RhAu2Zn4 (space group I4/mmm) | AM05 (remark: doubtful: it includes the strain energy of another functional's geometry) | ΔEf -0.22 eV per atom